Task: estimate the r2SCAN+U result for CuNiP₂O₇ in C2.
Answer: constant-volume heat capacity at 50 K 30 J/(mol K), constant-volume heat capacity at 100 K 75 J/(mol K), constant-volume heat capacity at 200 K 141 J/(mol K), constant-volume heat capacity at 298 K 180 J/(mol K), constant-volume heat capacity at 600 K 238 J/(mol K) and constant-volume heat capacity at 1000 K 258 J/(mol K)

Task: estimate the r2SCAN meta-GGA result for FeAsTe in P21/c.
Answer: constant-volume heat capacity at 50 K 13.2 J/(mol K), constant-volume heat capacity at 100 K 39.3 J/(mol K), constant-volume heat capacity at 200 K 61.8 J/(mol K), constant-volume heat capacity at 298 K 68.4 J/(mol K), constant-volume heat capacity at 600 K 73.2 J/(mol K) and constant-volume heat capacity at 1000 K 74.1 J/(mol K)

Q: What does r2SCAN meta-GGA give for BaZnSn in P6₃/mmc?
A: The constant-volume heat capacity at 50 K is 41.7 J/(mol K), the constant-volume heat capacity at 100 K is 62.4 J/(mol K), the constant-volume heat capacity at 200 K is 71.4 J/(mol K), the constant-volume heat capacity at 298 K is 73.2 J/(mol K), the constant-volume heat capacity at 600 K is 74.4 J/(mol K) and the constant-volume heat capacity at 1000 K is 74.7 J/(mol K).

Task: estimate the r2SCAN+rVV10 result for ordered SrTe₀.₇₅Se₀.₂₅ in P2/c.
Answer: constant-volume heat capacity at 50 K 25.8 J/(mol K), constant-volume heat capacity at 100 K 41.2 J/(mol K), constant-volume heat capacity at 200 K 47.4 J/(mol K), constant-volume heat capacity at 298 K 48.8 J/(mol K), constant-volume heat capacity at 600 K 49.6 J/(mol K) and constant-volume heat capacity at 1000 K 49.8 J/(mol K)

Task: estimate the r2SCAN meta-GGA result for L12 Pt₃Zn in Pm3̄m.
Answer: constant-volume heat capacity at 50 K 42.8 J/(mol K), constant-volume heat capacity at 100 K 76.4 J/(mol K), constant-volume heat capacity at 200 K 92.8 J/(mol K), constant-volume heat capacity at 298 K 96.4 J/(mol K), constant-volume heat capacity at 600 K 98.8 J/(mol K) and constant-volume heat capacity at 1000 K 99.6 J/(mol K)

Q: What does r2SCAN meta-GGA give for Sr2(SeO4)F2 in C2/c?
A: The constant-volume heat capacity at 50 K is 40.5 J/(mol K), the constant-volume heat capacity at 100 K is 95.4 J/(mol K), the constant-volume heat capacity at 200 K is 153.0 J/(mol K), the constant-volume heat capacity at 298 K is 179.1 J/(mol K), the constant-volume heat capacity at 600 K is 208.8 J/(mol K) and the constant-volume heat capacity at 1000 K is 218.7 J/(mol K).

Task: estimate the r2SCAN+U result for Co3(BO3)2 in P21212.
Answer: constant-volume heat capacity at 50 K 20 J/(mol K), constant-volume heat capacity at 100 K 70 J/(mol K), constant-volume heat capacity at 200 K 142 J/(mol K), constant-volume heat capacity at 298 K 183 J/(mol K), constant-volume heat capacity at 600 K 238 J/(mol K) and constant-volume heat capacity at 1000 K 258 J/(mol K)

Task: estimate the r2SCAN meta-GGA result for Sc₂SeS₂ in Immm.
Answer: constant-volume heat capacity at 50 K 25.5 J/(mol K), constant-volume heat capacity at 100 K 65.5 J/(mol K), constant-volume heat capacity at 200 K 102.5 J/(mol K), constant-volume heat capacity at 298 K 113.5 J/(mol K), constant-volume heat capacity at 600 K 122.0 J/(mol K) and constant-volume heat capacity at 1000 K 123.5 J/(mol K)

Task: estimate the r2SCAN+rVV10 result for Cs₂ZrSe₃ in Cmcm.
Answer: constant-volume heat capacity at 50 K 83.4 J/(mol K), constant-volume heat capacity at 100 K 118.2 J/(mol K), constant-volume heat capacity at 200 K 139.2 J/(mol K), constant-volume heat capacity at 298 K 144.6 J/(mol K), constant-volume heat capacity at 600 K 148.2 J/(mol K) and constant-volume heat capacity at 1000 K 149.4 J/(mol K)

Task: estimate the r2SCAN meta-GGA result for Ag2GeF6 in P21/c.
Answer: constant-volume heat capacity at 50 K 65.7 J/(mol K), constant-volume heat capacity at 100 K 109.8 J/(mol K), constant-volume heat capacity at 200 K 163.8 J/(mol K), constant-volume heat capacity at 298 K 189.9 J/(mol K), constant-volume heat capacity at 600 K 214.2 J/(mol K) and constant-volume heat capacity at 1000 K 220.5 J/(mol K)

Q: What does r2SCAN meta-GGA give for KEuMo2O8 in P-1?
A: The constant-volume heat capacity at 50 K is 52 J/(mol K), the constant-volume heat capacity at 100 K is 119 J/(mol K), the constant-volume heat capacity at 200 K is 191 J/(mol K), the constant-volume heat capacity at 298 K is 229 J/(mol K), the constant-volume heat capacity at 600 K is 275 J/(mol K) and the constant-volume heat capacity at 1000 K is 289 J/(mol K).

Task: estimate the r2SCAN meta-GGA result for ordered GaAs₀.₂₅P₀.₇₅ in P4̄3m.
Answer: constant-volume heat capacity at 50 K 10.0 J/(mol K), constant-volume heat capacity at 100 K 23.6 J/(mol K), constant-volume heat capacity at 200 K 38.8 J/(mol K), constant-volume heat capacity at 298 K 44.2 J/(mol K), constant-volume heat capacity at 600 K 48.4 J/(mol K) and constant-volume heat capacity at 1000 K 49.4 J/(mol K)

Q: What does r2SCAN meta-GGA give for plutonium(IV) selenite (Pu(SeO3)2) in P2₁/c?
A: The constant-volume heat capacity at 50 K is 38.7 J/(mol K), the constant-volume heat capacity at 100 K is 85.5 J/(mol K), the constant-volume heat capacity at 200 K is 142.2 J/(mol K), the constant-volume heat capacity at 298 K is 172.8 J/(mol K), the constant-volume heat capacity at 600 K is 207.9 J/(mol K) and the constant-volume heat capacity at 1000 K is 217.8 J/(mol K).

Task: estimate the r2SCAN meta-GGA result for DyCo₂Si₂ in I4/mmm.
Answer: constant-volume heat capacity at 50 K 18.5 J/(mol K), constant-volume heat capacity at 100 K 52.0 J/(mol K), constant-volume heat capacity at 200 K 92.5 J/(mol K), constant-volume heat capacity at 298 K 108.0 J/(mol K), constant-volume heat capacity at 600 K 120.0 J/(mol K) and constant-volume heat capacity at 1000 K 123.0 J/(mol K)

Task: estimate the r2SCAN+U result for Cu₂CoSiO₅ in C2/m.
Answer: constant-volume heat capacity at 50 K 24.3 J/(mol K), constant-volume heat capacity at 100 K 68.4 J/(mol K), constant-volume heat capacity at 200 K 128.7 J/(mol K), constant-volume heat capacity at 298 K 163.8 J/(mol K), constant-volume heat capacity at 600 K 203.4 J/(mol K) and constant-volume heat capacity at 1000 K 216.0 J/(mol K)

Task: estimate the r2SCAN meta-GGA result for SrSn₄(PO₄)₆ in R3̄.
Answer: constant-volume heat capacity at 50 K 94 J/(mol K), constant-volume heat capacity at 100 K 234 J/(mol K), constant-volume heat capacity at 200 K 441 J/(mol K), constant-volume heat capacity at 298 K 567 J/(mol K), constant-volume heat capacity at 600 K 749 J/(mol K) and constant-volume heat capacity at 1000 K 822 J/(mol K)